Task: estimate the r²SCAN+rVV10 result for ordered SnTe0.125S0.875 [Cm].
Answer: directionally averaged hole effective mass (harmonic mean) 0.549 m0